First-principles data

r2SCAN+U run on (001)-oriented monoclinic WInO₄ surface (space group P2₁/c), terminated by O over O and InW finished: isotropic surface stress f (tensile positive) = 1.5 N/m